{"compound": "15R-ZnS", "space_group": "R3m", "system": "Li on Zn's site", "method": "the study of a defect (r2SCAN, against HSE06's band edges, with one trapped carrier's self-interaction removed)", "formation energy of the dopant with the Fermi level at midgap [eV]": -0.19}